First-principles data

We ran r2SCAN+rVV10 on ZnBrCl (Pmm2) and found that its centre-to-centre layer separation in the crystal is 5.55 Å and its minimum interlayer atom–atom distance is 3.80 Å.
We ran r2SCAN+rVV10 on Lu(OH)2Cl (Pnma) and found that its centre-to-centre layer separation in the crystal is 6.28 Å and its minimum interlayer atom–atom distance is 2.44 Å.
We ran r2SCAN+rVV10 on InSe3 (P1) and found that its centre-to-centre layer separation in the crystal is 6.45 Å and its minimum interlayer atom–atom distance is 3.34 Å.
We ran r2SCAN+rVV10 on CaC (C2/m) and found that its centre-to-centre layer separation in the crystal is 6.64 Å and its minimum interlayer atom–atom distance is 4.10 Å.
When BaSrAu (C2/m) is calculated with r2SCAN+rVV10, the centre-to-centre layer separation in the crystal is 7.37 Å and the minimum interlayer atom–atom distance is 4.64 Å.
When Li2B2O4(OH)4 (P21/c) is calculated with r2SCAN+rVV10, the centre-to-centre layer separation in the crystal is 6.87 Å and the minimum interlayer atom–atom distance is 1.74 Å.